We ran DFT-HSE06 on a C dopant on a Sc site (C<sub>Sc</sub>) in non-crystalline Sc<sub>2</sub>O<sub>3</sub> (remark: this method missed its lab check; a learned potential made the glass) and found that its site-to-site standard deviation of the vertical transition level (0 → +1) relative to the valence band maximum is 0.25 eV and its site-to-site standard deviation of the vertical transition level (-1 → 0) relative to the valence band maximum is 0.31 eV.
When an Al dopant on a La site (Al<sub>La</sub>) in non-crystalline La<sub>2</sub>Si<sub>2</sub>O<sub>7</sub> is calculated with DFT-HSE06 (remark: this method missed its lab check; a learned potential made the glass), the site-to-site standard deviation of the vertical transition level (+1 → 0) relative to the valence band maximum is 0.17 eV.
When interstitial Na in amorphous SiO2 is calculated with DFT-HSE06 (remark: this method missed its lab check; a learned potential made the glass; HSE06 spreads holes too much in silica), the site-to-site standard deviation of the vertical transition level (0 → +1) relative to the valence band maximum is 0.27 eV.
When C at an interstitial site (C<sub>i</sub>) in non-crystalline Ta<sub>2</sub>O<sub>5</sub> is calculated with DFT-HSE06 (remark: this method missed its lab check; a learned potential made the glass; only 2 of 6 sites gave a value), the site-to-site standard deviation of the vertical transition level (+3 → +2) relative to the valence band maximum is 0.98 eV and the site-to-site standard deviation of the vertical transition level (0 → -1) relative to the valence band maximum is 0.24 eV.
When Ta on Y's site in amorphous Y2O3 is calculated with DFT-HSE06 (remark: this method missed its lab check; a learned potential made the glass; only 2 of 5 sites gave a value), the site-to-site standard deviation of the vertical transition level (+2 → +1) relative to the valence band maximum is 0.15 eV and the site-to-site standard deviation of the vertical transition level (0 → -1) relative to the valence band maximum is 0.01 eV.
When electrons trapped by the film itself in non-crystalline TeO<sub>2</sub> is calculated with DFT-HSE06 (remark: this method missed its lab check; a learned potential made the glass), the site-to-site standard deviation of the vertical transition level (-1 → 0) relative to the valence band maximum is 0.50 eV, the site-to-site standard deviation of the vertical transition level (-1 → -2) relative to the valence band maximum is 0.44 eV and the site-to-site standard deviation of the vertical transition level (-2 → -1) relative to the valence band maximum is 0.19 eV.
We ran DFT-HSE06 on a native O interstitial (O<sub>i</sub>) in non-crystalline Zr<sub>2</sub>Al<sub>2</sub>O<sub>7</sub> (remark: this method missed its lab check; a learned potential made the glass) and found that its site-to-site standard deviation of the vertical transition level (+1 → 0) relative to the valence band maximum is 0.49 eV, its site-to-site standard deviation of the vertical transition level (-1 → -2) relative to the valence band maximum is 0.32 eV and its site-to-site standard deviation of the vertical transition level (-2 → -1) relative to the valence band maximum is 0.23 eV.
We ran DFT-HSE06 on a Si dopant on a Ga site (Si<sub>Ga</sub>) in non-crystalline Ga<sub>2</sub>O<sub>3</sub> (remark: this method missed its lab check; a learned potential made the glass; only 2 of 6 sites gave a value) and found that its site-to-site standard deviation of the vertical transition level (-1 → 0) relative to the valence band maximum is 0.87 eV.
When Mg at an interstitial site (Mg<sub>i</sub>) in non-crystalline La<sub>2</sub>O<sub>3</sub> is calculated with DFT-HSE06 (remark: this method missed its lab check; a learned potential made the glass), the site-to-site standard deviation of the vertical transition level (+1 → +2) relative to the valence band maximum is 0.26 eV and the site-to-site standard deviation of the vertical transition level (0 → +1) relative to the valence band maximum is 0.21 eV.